First-principles data

crystal & symmetry & theory & remark & result \\
\hline
Sm4Ni3WO12 & P-1 & DFT-HSE06 & 4f moments left out & total moment μ_tot 2.0 μB per formula unit \\
NaCa2LaFe2O6(TeO3) & P2_1 & DFT-r2SCAN & - & magnetic moment 0.00 μB/formula unit \\
WV3O8 & Immm & DFT-PBEsol & another spin order may be lower & total spin moment 4.61 μB per formula unit \\
B2AsP & I-42d & DFT-r2SCAN & - & total magnetic moment 0.00 μB/formula unit \\
NaLiGa2S4 & I-4 & r²SCAN+rVV10 & - & net magnetic moment 0.00 μB per formula unit \\
V4Ru3Ge & Im-3m & DFT-r2SCAN & - & total spin moment per formula unit 5.5 μB \\
BiAsTeSe2 & R3m & vdW-DF3-opt2 & - & total spin moment per formula unit 0.00 μB \\
CuTi4Se8 & P-3m1 & DFT-PBEsol & - & total spin moment 0.00 μB/formula unit \\
GdRhO3 & Pnma & DFT-r2SCAN & - & net moment per formula unit 0.00 μB \\
RbRhAs & P4/nmm & r²SCAN+rVV10 & - & total moment μ_tot 0.00 μB per formula unit \\
ThSe2 & Pnma & r²SCAN+rVV10 & - & total magnetization per formula unit 0.00 μ_B \\
Ba4MgSbO8 & Cmmm & DFT-r2SCAN & - & total moment μ_tot 1.00 μB per formula unit \\